Calculated properties

r2SCAN meta-GGA gives Cu3VSe4 (P-43m) a cell volume V (Z = 1) of 173.9 Å³.